Simulation summary

* hexagonal chromium dinitride (P6<sub>3</sub>/mmc, hexagonal): r2SCAN effective mass of conduction electrons within the a–b plane 1.2 mₑ, m<sub>e</sub>*[001] 4.4 mₑ